{"compound": "Mg2CdO3", "space_group": "Immm", "method": "PBE", "cell volume V (12 atoms) [Å³]": 133.1, "volume per atom [Å³]": 11.09}
{"compound": "Sn3Pb2Si", "space_group": "Cm", "method": "PBEsol", "unit-cell volume [Å³]": 404.1, "number of atoms in the cell": 12}
{"compound": "Nb-Ni compound NbNi", "space_group": "P21/m", "method": "HSE06", "unit-cell volume (Z = 2) [Å³]": 55.86}
{"compound": "Mn-Pt-Ag compound MnPtAg", "space_group": "I4mm", "method": "OFR2", "conventional cell volume (Z = 2) [Å³]": 92.71, "volume per atom [Å³]": 15.45}
{"compound": "LiAl(CN2)2", "space_group": "C2/m", "method": "r2SCAN", "volume of the conventional unit cell (Z = 2) [Å³]": 156.6}
{"compound": "Al4BNSb4", "space_group": "R3m", "method": "r2SCAN", "volume of the conventional unit cell (hexagonal axes, 30 atoms) [Å³]": 689.9}
{"compound": "double perovskite Ba2MnWO6", "space_group": "Fm-3m", "method": "PBEsol", "remark": "not the ground state", "unit cell volume [Å³]": 541.4, "number of atoms in the cell": 40}
{"compound": "Sn2Ge9C", "space_group": "P3m1", "method": "HSE06", "cell volume V (Z = 1) [Å³]": 276.3}
{"compound": "Cs3V2CrF12 (cesium vanadium chromium fluoride)", "space_group": "Amm2", "method": "PET-OMat-S (machine-learned potential)", "volume of the conventional unit cell (Z = 2) [Å³]": 676.1, "volume per atom [Å³]": 18.78}
{"compound": "Ca6Ge2O", "space_group": "Fm-3m", "method": "PBEsol", "unit cell volume (36 atoms) [Å³]": 858.1}
{"compound": "Ti3Ru", "space_group": "Fm-3m", "method": "r2SCAN", "volume of the unit cell [Å³]": 252.2, "number of formula units Z": 4}
{"compound": "Hf6AlGa2N3 (hafnium aluminum gallium nitride)", "space_group": "C2/m", "method": "HSE06", "volume of the conventional unit cell (Z = 2) [Å³]": 372.9, "volume per atom [Å³]": 15.54}
{"compound": "W2Al2S5O3", "space_group": "Imm2", "method": "vdW-DF3-opt2", "volume of the unit cell [Å³]": 364.3, "number of atoms in the cell": 24}
{"compound": "Mg4La4Bi3SbO2", "space_group": "Amm2", "method": "r2SCAN", "unit cell volume (28 atoms) [Å³]": 678.9}
{"compound": "Ti2MoNi", "space_group": "P4/mmm", "method": "EAM (force field)", "volume of the unit cell [Å³]": 62.00, "number of atoms in the cell": 4, "volume per atom [Å³]": 15.50}
{"compound": "YNbInC", "space_group": "P63mc", "method": "r2SCAN", "cell volume [Å³]": 149.0, "number of formula units Z": 2, "volume per atom [Å³]": 18.62}